First-principles data

tetragonal Al3Hf2 in P4/m, #83 by r²SCAN → plasma frequency 3.63 eV, rms Fermi velocity 4.45 ×10⁵ m/s, resistivity times mean free path 17.7 ×10⁻¹⁶ Ω m², lowest plasma frequency 3.35 eV, highest plasma frequency 3.77 eV, resistivity times mean free path along best axis 17.5 ×10⁻¹⁶ Ω m²
monoclinic Cu3La3Ni in C2/m, #12 by r²SCAN → plasma frequency 2.33 eV, rms Fermi velocity 2.77 ×10⁵ m/s, resistivity times mean free path 27.3 ×10⁻¹⁶ Ω m², lowest plasma frequency 1.86 eV, highest plasma frequency 2.92 eV, resistivity times mean free path along best axis 18.0 ×10⁻¹⁶ Ω m²
tetragonal CoIn5Sm in P4/mmm, #123 by r²SCAN → plasma frequency 4.39 eV, rms Fermi velocity 7.44 ×10⁵ m/s, resistivity times mean free path 19.4 ×10⁻¹⁶ Ω m², lowest plasma frequency 3.42 eV, highest plasma frequency 4.81 eV, resistivity times mean free path along best axis 16.3 ×10⁻¹⁶ Ω m²
tetragonal Cu2HfNbSn4 in P4mm, #99 by r²SCAN → plasma frequency 2.59 eV, rms Fermi velocity 4.66 ×10⁵ m/s, resistivity times mean free path 36.6 ×10⁻¹⁶ Ω m², lowest plasma frequency 1.80 eV, highest plasma frequency 2.91 eV, resistivity times mean free path along best axis 29.5 ×10⁻¹⁶ Ω m²